DFT results

[PBEsol] AuAg3In2 [Amm2]: conventional cell volume (Z = 2) = 219.9 Å³
[GFN1-xTB (tight binding)] SiGe [I-4m2, No. 119]: unit cell volume = 71.55 Å³, number of formula units Z = 2